Simulation summary

When Cu3Au5In (No. 44) is calculated with DFT-LDA (remark: doubtful: it includes the strain energy of another functional's geometry), the energy of mixing from Cu8In and Au8In in the I4/mmm structure is -6.360 meV/atom.
We ran HSE06 + SOC on holes in the valence band of LaScO2S (No. 99) and found that its Seebeck coefficient at 300 K (doping 1e+18 per cm³) is 520 μV/K, its Seebeck coefficient at 300 K (doping 1e+19 per cm³) is 325 μV/K, its Seebeck coefficient at 300 K (doping 1e+20 per cm³) is 154 μV/K and its Seebeck coefficient at 300 K (doping 1e+21 per cm³) is 69 μV/K.